First-principles data

[r²SCAN] Ca3Ga4Ge (I4/mcm): volume = 23 Å³ per atom
[r2SCAN, for the best-conducting or the mean polarisation] Li₂RhIn (F4̄3m, cubic): energy of the lowest plasmon for the best-conducting or the mean polarisation = 5.15 eV